First-principles data

r2SCAN predicts that defect chalcopyrite HgAl2S4 has a unit cell volume of 318.6 Å³ and a number of formula units Z of 2.
MACE-MPA-0 (machine-learned potential) gives Pt8PdAu3 in C2/m, No. 12 a volume of the conventional unit cell (24 atoms) of 389.5 Å³ and a volume per atom of 16.23 Å³.
r2SCAN predicts that Hf2Rh5GaB2 in P4/mbm, No. 127 has a unit cell volume (20 atoms) of 266.4 Å³ and a volume per atom of 13.32 Å³.
r2SCAN predicts that Mg3Ti4N4 in P-3m1, No. 164 has a unit cell volume of 136.1 Å³ and a number of atoms in the cell of 11.